Computed values

Q: What does r2SCAN give for YCu<sub>2</sub>Ge<sub>2</sub> (I4/mmm)?
A: The states at the Fermi level is 0.22 per eV per atom.

Q: What does r2SCAN+rVV10 give for La<sub>6</sub>Si<sub>2</sub>Te<sub>3</sub>S (C2/m)?
A: The states at the Fermi level is 0.39 per eV per atom.

Q: What does r2SCAN give for MgRuB (Fddd)?
A: The states at the Fermi level is 0.22 per eV per atom.

Q: What does r2SCAN give for SrNi2Cu (R3m)?
A: The states at the Fermi level is 0.54 per eV per atom.